Simulation summary

Crystal	Space group	Functional	Result
LaPtGe	Pnma	r²SCAN	unit cell volume 262.0 Å³; number of atoms in the cell 12; volume per atom 21.83 Å³
Li₅BaYCdBiSb₃	P3m1	r²SCAN	unit cell volume (12 atoms) 298.2 Å³; volume per atom 24.85 Å³
Na₄Mn₂Sc₃RhO₁₀	P3m1	r²SCAN	unit cell volume 232.8 Å³; number of atoms in the cell 20; volume per atom 11.64 Å³
La₃Y₃Zn₃Mg₂Al	Imm2	HSE	unit cell volume (24 atoms) 640.3 Å³
KMnSb2	P4/nmm	r²SCAN	unit cell volume 248.8 Å³; number of formula units Z 2; volume per atom 31.10 Å³
NbTe₂H	R3m	r2SCAN+D3(BJ)	unit cell volume (hexagonal axes) 244.2 Å³; number of atoms in the cell 12; volume per atom 20.35 Å³
KLaZrTiO₆	I4̄	GGA-PBEsol	unit cell volume (20 atoms) 253.3 Å³
scheelite-type NaO₄I	-	PBE+D4	unit cell volume 349.7 Å³; number of formula units Z 4; volume per atom 14.57 Å³
Ta₅Ni	C2/m	EAM (force field)	unit cell volume (12 atoms) 200.9 Å³
Hg₃SnSe₂F₆	P3̄m1	r2SCAN+rVV10	unit cell volume 237.2 Å³; number of atoms in the cell 12
PdInTe₄	P1̄	r2SCAN+rVV10	unit cell volume (12 atoms) 328.9 Å³
1T-CrTe₂	-	PBE0	unit cell volume 79.23 Å³; number of formula units Z 1
TlSbF₈	Amm2	HSE	unit cell volume (Z = 2) 280.8 Å³
TiPbC2	P3m1	r2SCAN+rVV10	unit cell volume 271.5 Å³; number of atoms in the cell 16
LaAg4	I4/mmm	PET-OMat-S (machine-learned potential)	unit cell volume 223.8 Å³; number of formula units Z 2
Cd2HfZrO6	R3	MACE-MPA-0 (machine-learned potential)	unit cell volume (hexagonal axes) 411.9 Å³; number of formula units Z 3
KInSe₂	I4/mcm	r2SCAN+rVV10	unit cell volume 445.6 Å³; number of atoms in the cell 16
LuRh₂ Laves phase	-	MS2	unit cell volume 403.4 Å³; number of formula units Z 8; volume per atom 16.81 Å³
rock salt SnSe	-	PW91	unit cell volume 220.7 Å³; number of atoms in the cell 8
rhombohedral Bi	R-3m	GGA-PBE	unit cell volume (hexagonal axes) 220.3 Å³; number of atoms in the cell 6
Sc₂HfIn₃	P4/mmm	GGA-PBEsol	unit cell volume 127.4 Å³; number of atoms in the cell 6
TlHF₂	C2/m	WC	unit cell volume 153.3 Å³; number of atoms in the cell 8; volume per atom 19.16 Å³
MgCdSe₂	P4̄m2	GGA-PBEsol	unit cell volume 108.6 Å³; number of formula units Z 1
AgAl	P2₁3	HSE	unit cell volume (8 atoms) 135.1 Å³; volume per atom 16.89 Å³